Computed values

TiW7 (space group Im-3m) (at 300 kelvin) was studied in r2SCAN meta-GGA (remark: metallic, and in good metals electrons carry most of the heat; the lattice part leaves out scattering by electrons, so may be too high), where its electronic thermal conductivity by Wiedemann Franz at 300 K equals 130 W/(m K), its lattice thermal conductivity equals 70 W/(m K), its isotopically pure lattice thermal conductivity equals 78 W/(m K), its lattice thermal conductivity in 100 nm grains equals 30 W/(m K), its lattice thermal diffusivity equals 29 mm²/s, its isochoric heat capacity equals 2.46 MJ/(m³ K) and its heat capacity weighted anharmonic linewidth percent of frequency equals 0.11. NiCu3 (space group Pmmm) was studied in r2SCAN meta-GGA (remark: metallic, and in good metals electrons carry most of the heat), where its electronic thermal conductivity by Wiedemann Franz at 300 K equals 250 W/(m K), its bulk over shear modulus equals 2.80, its longitudinal sound speed equals 5.35 km/s, its transverse sound speed equals 2.63 km/s, its mean sound speed equals 2.95 km/s, its Debye temperature equals 394 K and its minimum lattice thermal conductivity equals 1.2 W/(m K).